Simulation summary

compound; symmetry; method; result
AsMg2P3Sn2; No. 5; PET-MAD-S 1.6 (machine-learned potential); "volume of the conventional unit cell 413.1 Å³; number of atoms in the cell 16"
β′-AgMg; -; r2SCAN; "volume of the conventional unit cell 35.91 Å³; number of atoms in the cell 2; volume per atom 17.95 Å³"
MoSi2-type Ti2Zn; -; MS0; volume of the conventional unit cell (6 atoms) 96.30 Å³
Ca2ZnSn; P4/mmm; PET-OMat-S (machine-learned potential); "volume of the conventional unit cell 107.9 Å³; number of atoms in the cell 4"